Calculated properties

Q: What does PBEsol give for CaHfNi2 (P4/mmm, #123)?
A: The lowest optical-branch frequency at the BZ center (negative for an imaginary mode) is 94.53 cm-1, the phonon-induced electrical resistivity parallel to the basal plane at room temperature is 11.20 uOhm cm, the phonon-limited resistivity along the c axis at room temperature is 19.45 uOhm cm, the dimensionless electron–phonon coupling λel-ph is 0.233 and the 300 K electron mean free path is 9.679 nm.

Task: estimate the r2SCAN+D3(BJ)-ATM result for cubic K2LiAlH6 (+1.6% biaxial strain in the (001) plane).
Answer: lowest optical-branch frequency at the BZ center (negative for an imaginary mode) 152.7 cm-1, mean electronic dielectric constant ε∞ 3.265, n_avg (long-wavelength limit, mean over directions) 1.807 and ne − no -0.014

Q: What does r²SCAN give for ordered La3As1.5P0.5 (Cm, #8)?
A: The lowest optical-branch frequency at the BZ center (negative for an imaginary mode) is 60.00 cm-1.

Task: estimate the r²SCAN result for NiAu3 (P4/mmm, #123) (-1.5% biaxial strain in the (001) plane).
Answer: lowest optical-branch frequency at the BZ center (negative for an imaginary mode) 63.05 cm-1

Task: estimate the r2SCAN+D3(BJ) result for NbS2 (R3m, #160) (on the lattice of NbSe2).
Answer: lowest optical-branch frequency at the BZ center (negative for an imaginary mode) 192.8 cm-1

Task: estimate the r²SCAN result for MoAl (Fd-3m, #227).
Answer: lowest optical-branch frequency at the BZ center (negative for an imaginary mode) 195.0 cm-1 and 300 K electron mean free path 12.62 nm

Q: What does r²SCAN give for ordered Rb0.5K1.5N2F (Cm, #8)?
A: The lowest optical-branch frequency at the BZ center (negative for an imaginary mode) is 75.28 cm-1.

Task: estimate the r²SCAN result for Sn6Se5Te (C2/m).
Answer: lowest optical-branch frequency at the BZ center (negative for an imaginary mode) -56.22 cm-1

Q: What does r²SCAN give for K2HgSiSe4 (I-42m, #121) (-2.4% uniaxial strain along [001])?
A: The lowest optical-branch frequency at the BZ center (negative for an imaginary mode) is 32.78 cm-1, the mean electronic dielectric constant ε∞ is 5.209, the n_avg (long-wavelength limit, mean over directions) is 2.282 and the ne − no is 0.420.

Q: What does rVV10 give for Hf2TiSe4Te2 (P3m1) (+2.25% shear strain between [11-20] and [0001])?
A: The lowest optical-branch frequency at the BZ center (negative for an imaginary mode) is 15.92 cm-1.

Q: What does r²SCAN give for ordered InP0.2As0.6Sb0.2 (R3m, #160)?
A: The lowest optical-branch frequency at the BZ center (negative for an imaginary mode) is 29.01 cm-1.

Task: estimate the HSE06 result for SrCa2LaRu (P4/mmm, #123).
Answer: lowest optical-branch frequency at the BZ center (negative for an imaginary mode) -115.7 cm-1